Calculated properties

crystal  symmetry  system  theory  remark  result
monoclinic HfO₂  -  Cuᵢ-Lu(Hf)  DFT-r2SCAN  -  (+/2+) double donor level above the valence band 0.56 eV; (0/+) donor level above the valence band 1.94 eV; (2-/0) transition level above the valence band 4.19 eV
O6 Sc3 Y1  P2₁/m  Scᵢ defect  DD-RSH-CAM  -  (2+/3+) triple donor level above the valence band 4.71 eV; (2+/3+) triple donor level below the conduction band 0.71 eV
zinc-blende SiC  -  Mg(Si) defect  DFT-HSE06  -  (0/+) donor level above the valence band 0.44 eV; (0/+) donor level below the conduction band 1.79 eV; (-/0) acceptor level above the valence band 0.88 eV; (-/0) acceptor level below the conduction band 1.35 eV; (2-/-) double acceptor level above the valence band 1.28 eV; (2-/-) double acceptor level below the conduction band 0.95 eV
Al1 Ca3 P3  Pnma  Li(Ca) defect, site 4c at 0.27 0.25 0.29  DD-RSH-CAM  further charges may be stable  (-/+) transition level above the valence band 0.39 eV; (-/+) transition level below the conduction band 1.35 eV
SrGa2O4  P21/c  interstitial O  r2SCAN with HSE06 band edges  -  (0/+) donor level above the valence band 1.41 eV; (0/+) donor level below the conduction band 3.52 eV; (-/0) acceptor level above the valence band 2.99 eV; (-/0) acceptor level below the conduction band 1.94 eV; (2-/-) double acceptor level above the valence band 3.05 eV; (2-/-) double acceptor level below the conduction band 1.89 eV
K2GeAs2  Ibam  Ge on As's site  DFT-HSE06  -  (-/0) acceptor level above the valence band 1.02 eV; (-/0) acceptor level below the conduction band 0.56 eV
Ge2 K2 O7 Zr1  C2/c  Dy(K) defect  r2SCAN with HSE06 band edges  further charges may be stable; 4f levels left out  (0/2+) transition level above the valence band 3.85 eV; (0/2+) transition level below the conduction band 2.09 eV
double perovskite Sr₂CaMoO₆  -  V(Mo) defect  r2SCAN with HSE06 band edges  -  (3+/4+) transition level above the valence band 0.56 eV; (3+/4+) transition level below the conduction band 3.22 eV; (2+/3+) triple donor level above the valence band 1.27 eV; (2+/3+) triple donor level below the conduction band 2.51 eV; (0/2+) transition level above the valence band 2.03 eV; (0/2+) transition level below the conduction band 1.75 eV
La4 O7 Se3 Si2  I4₁/amd  Zr(La) defect, site 16h at 0 0.01 0.33  DFT-HSE06  -  (2-/-) double acceptor level above the valence band 3.25 eV; (2-/-) double acceptor level below the conduction band 0.08 eV
Dy2O3  P-3m1  interstitial Dy  r2SCAN with HSE06 band edges  4f levels left out  (2+/3+) triple donor level above the valence band 4.16 eV; (2+/3+) triple donor level below the conduction band 1.59 eV; (+/2+) double donor level above the valence band 4.48 eV; (+/2+) double donor level below the conduction band 1.26 eV; (0/+) donor level above the valence band 4.99 eV; (0/+) donor level below the conduction band 0.76 eV
high-pressure clinoenstatite (MgSiO3)  C2/c  N on O's site, site 8f at 0.15 0.44 0.58  DFT-HSE06  further charges may be stable  (-/0) acceptor level above the valence band 2.46 eV; (-/0) acceptor level below the conduction band 4.17 eV
glassy Te₃₃.₃₃O₆₆.₆₇  -  Agᵢ defect, mean over sites  DFT-r2SCAN  the same calculation in HSE06 failed its lab check; a learned potential made the glass  (2+/3+) triple donor level above the valence band 1.03 eV; (+/2+) double donor level above the valence band 0.15 eV; (0/+) donor level above the valence band 2.42 eV; (-/0) acceptor level above the valence band 1.40 eV; (+/3+) transition level above the valence band 0.59 eV; (-/+) transition level above the valence band 1.91 eV